CsAgBiCl6 (C2) was studied in hybrid DFT (HSE06), where its calculated minimum direct energy gap equals 1.66 eV and its calculated band-gap energy (incl. SOC) equals 1.59 eV.
Within DD-r²SCANH, olivine Tm2ZnS4 (structure from r2SCAN relaxation) (remark: 4f levels left out) is found to have a calculated minimum direct energy gap of 3.89 eV. In experiments on it, the band gap is 3.6 eV (olivine type).